DFT results

* LaRu₂Zn₂C (P4/mmm): r2SCAN formation energy from the elements -0.33 eV atom⁻¹
* Lu3YO6 (Ia-3): HSE06 formation energy from the elements -3.69 eV atom⁻¹
* ZnIn₈ (I4/mmm): r2SCAN formation energy from the elements 0.06 eV atom⁻¹
* Mg11In13 (Cmmm): r2SCAN formation energy from the elements -0.12 eV atom⁻¹
* Zr₃Pt₃In₂Al (Amm2): r2SCAN formation energy from the elements -1.01 eV atom⁻¹
* Zr₈Sn₄CN₃ (P3̄m1): PBEsol formation energy from the elements -1.17 eV atom⁻¹
* Cd2SnSSe2 (P-3m1): PET-OMAD-S (machine-learned potential) formation energy from the elements -0.47 eV atom⁻¹
* SrAl₂C₂ (P3̄m1): PET-MAD-S 1.6 (machine-learned potential) formation energy from the elements -0.26 eV atom⁻¹
* LiHoS₂ (R3̄m): r²SCAN+rVV10 formation energy from the elements -2.15 eV atom⁻¹
* C₂₀H₁₅N₂OP (P1̄): r²SCAN+rVV10 formation energy from the elements -0.03 eV atom⁻¹
* Cu₃Au₂Al₂ (C2/m): r2SCAN formation energy from the elements -0.21 eV atom⁻¹
* Li2PuTiF8 (I-4): r²SCAN+U formation energy from the elements -3.65 eV atom⁻¹
* BaLa4Cu5O12 (P4/m): r2SCAN formation energy from the elements -2.31 eV atom⁻¹
* LuLaC₂ (R3̄m): PBEsol formation energy from the elements 0.19 eV atom⁻¹
* ThMn₂Al₂ (I4/mmm): r2SCAN formation energy from the elements -0.30 eV atom⁻¹
* Pd₄InSn₁₂ (Im3̄): r2SCAN formation energy from the elements -0.16 eV atom⁻¹